Simulation summary

## TiTa5Pt2 (space group P-4m2)
EAM (force field) results
unit cell volume (Z = 1): 143.9 Å³
volume per atom: 17.99 Å³

## tetragonal Nb2Co2SiGe (space group P-4m2, tetragonal)
DFT-r2SCAN results
unit cell volume: 89.32 Å³
number of formula units Z: 1
volume per atom: 14.89 Å³

## orthorhombic Hf2Nb2CN (space group Cmmm, orthorhombic)
optB88-vdW results
unit cell volume (12 atoms): 178.5 Å³

## α-quartz SiO2 (space group P3221, trigonal)
PET-OMat-S+D3(BJ) (machine-learned potential) results
unit cell volume (Z = 3): 113.8 Å³

## monoclinic Sr3RhBi (space group C2/m, monoclinic)
r2SCAN+rVV10 results
unit cell volume: 709.6 Å³
number of formula units Z: 4
volume per atom: 35.48 Å³

## tetragonal MgAg2SiS4 (space group I-4, tetragonal)
DFT-PBEsol results
unit cell volume (16 atoms): 336.6 Å³

## hexagonal Ta2Fe3Co (space group P63/mmc, hexagonal)
MACE-MPA-0 (machine-learned potential) results
unit cell volume: 156.5 Å³
number of formula units Z: 2
volume per atom: 13.05 Å³

## rhombohedral Mg3CdGeO6 (space group R3m, rhombohedral)
DFT-PBEsol results
unit cell volume (hexagonal axes, Z = 3): 407.8 Å³
volume per atom: 12.36 Å³